First-principles data

rock-salt ZrC, pressurized to 6 GPa | PBE | mean coefficient of linear thermal expansion at T = 300 K: 5.087 ppm/K | Grüneisen parameter at 300 K: 1.539 | heat capacity C_p at 300 K: 37.74 J/(mol K) | S_298.15: 32.76 J/(mol K); vs experiment: ZrC (Fm-3m) at ambient pressure: heat capacity 9.13 cal/(mol K) (298.15 K), standard entropy 7.96 cal/(mol K) (single crystal, 298.15 K); ZrC (face-centred cubic, Fm-3m) at ambient pressure: linear thermal expansion coefficient 6.93 10⁻⁶/K
Cu₂PtCl₆ [C2/m] | a learned potential, harmonic, on a structure that the potential relaxed and DFT didn't | edge ratio ν_high/ν_low of the lowest-lying vibrational band gap predicted by an ML potential (1 for a gapless spectrum): 1.11 | MLIP zero-point energy E_ZPE: 35.0 meV atom⁻¹ | vibrational entropy at 298 K from a machine-learning potential: 306.9 J/(mol K)
ordered Ge₀.₇₅Si₀.₂₅ [P4̄m2] | PET-OMAD-S (machine-learned potential) | S_298.15: 29.45 J/(mol K)
BaAuSb [P63/mmc] | r²SCAN+rVV10, harmonic, at constant volume | lattice specific heat at 298 K in the harmonic approximation (r2SCAN): 73.5 J/(mol K)